First-principles data

Cr2Rh3Pt3 (Pmmm) by r²SCAN => magnetization M 0.00 Bohr magnetons per atom
CaSn2O10P2 (Fddd, #70) by r²SCAN => bulk modulus divided by modulus of rigidity 2.04, longitudinal wave speed c_L 6.75 km/s, shear sound velocity 3.68 km/s, Debye velocity 4.10 km/s, θ_D 531 K, amorphous limit of the lattice thermal conductivity 1.5 W m⁻¹ K⁻¹
ZnPd3Ti2 (P4mm, #99) by r²SCAN => DOS(E_F) 0.56 per eV per atom
SnPb2SiO8 (C2/m) by r²SCAN => ΔE_f -1.58 eV atom⁻¹
AgYO2 (R-3m, #166) by r²SCAN => energy separation between the two highest valence bands 0.53 eV
GaNi15Ge4 (P4/mmm, #123) by r²SCAN => average QTAIM atomic volume of Ni 10.7 Å³, average QTAIM atomic volume of Ga 10.9 Å³, average QTAIM atomic volume of Ge 12.3 Å³
InAgGeSe4 (I-4, #82), at 600 kelvin by r2SCAN+rVV10 => cutoff frequency for 50% of the phonon heat transport 22 cm-1, cutoff frequency for 90% of the phonon heat transport 55 cm-1
Hf6NiGe2 (P-62m), +1% uniaxial strain along [0001], other dimensions held by HSE06 => density of states within about 0.2 eV of the Fermi energy 0.596 states/eV per atom
Cs2Li2CdF6 (C2/m) by r²SCAN => energy above the convex hull 64 meV/atom, cohesive energy E_c 3.85 eV atom⁻¹, ρ_calc 4.41 g cm⁻³
WTiN2 (P3m1, #156), neutral vacancy on the Ti sublattice (site 2 of 2), 32-atom host supercell by v2-sregTM => density of states within about 0.4 eV of the Fermi energy 0.489 states/eV per atom
Ru4Am3BiO14 (R-3m, #166) by r²SCAN => magnetization M 0.64 Bohr magnetons per atom
RhCa2Si2 (C2/m, #12) by r²SCAN => Ca 3d partial density of states at the Fermi level per eV per Ca atom 0.28, Rh 4d partial density of states at the Fermi level per eV per Rh atom 0.40, Si 3p partial density of states at the Fermi level per eV per Si atom 0.36
C24H24MnN2O8 (P-1) by HSE06 => computed bandgap 2.61 eV
Sn3Ga2Y3 (Cmcm, #63) by r²SCAN => interband part of Im ε(ω) at a photon energy of 3 eV 19, interband part of Im ε(ω) at a photon energy of 5 eV 9.3
CoCaSr3O6 (R-3c, #167) by r2SCAN+U => root-mean-square displacement of strontium along the c axis at 298 K 0.075 Å, rms thermal displacement of Sr atoms normal to the c axis at 298 K 0.073 Å, root-mean-square displacement of calcium along the c axis at 298 K 0.061 Å, rms thermal displacement of Ca atoms normal to the c axis at 298 K 0.075 Å, root-mean-square displacement of cobalt along the c axis at 298 K 0.055 Å, rms thermal displacement of Co atoms normal to the c axis at 298 K 0.058 Å
LaSeO3F (P2_1/c, #14) by r²SCAN => nearest-neighbour bond length d(Se–O) 1.68 Å, nearest-neighbour bond length d(La–F) 2.35 Å
PtIrLa4I2 (P2/m, #10) by r2SCAN+rVV10 => L* value 60, CIE 1976 a* coordinate 9, b* 4, C* 10
K2Pt(CO3)2 (C2/m) by r²SCAN => nearest-neighbour bond length d(C–O) 1.24 Å, nearest-neighbour bond length d(Pt–O) 2.03 Å, nearest-neighbour bond length d(K–O) 2.72 Å
AlCuIr2 (P4mm, #99) by PET-MAD-S 1.6 (machine-learned potential) => ΔE_f -0.23 eV atom⁻¹
Tl2Mg3Br8 (C2/m) by r2SCAN+rVV10 => effective mass of conduction electrons along a direction inclined 12° to the reciprocal lattice vector a* 0.74 m_0, m_e* at 12° from c 1.6 m_0, electron m* (∥ b) 4.3 m_0
L12 Pd3V, up-up-down-down spin configuration by r²SCAN => computed bandgap 0.00 eV
Ru3VNb2 (Pmma, #51) by r²SCAN => occupation n_4d per Nb atom 4.1, occupied Nb 4d band centre relative to E_F -2.92 eV, occupation n_3d per V atom 3.7, occupied V 3d band centre relative to E_F -2.83 eV, occupation n_4d per Ru atom 7.3, occupied Ru 4d band centre relative to E_F -3.13 eV
SrCdS2O8 (R-3), on the lattice of SrMgS2O8 by HSE06 (remark: doubtful) => m_h* (harmonic average over directions) 2.768 m_0
wurtzite-derived Mg2SbN3 by Kwant, on bands from HSE06 with spin-orbit coupling => peak tunnelling current density under forward bias -4.6 log₁₀ of A/cm², tunneling resistance-area product (RA) at zero bias 2.7 log₁₀ of Ω cm², tunneling current density at 0.3 V reverse bias -1.55 log₁₀ of A/cm²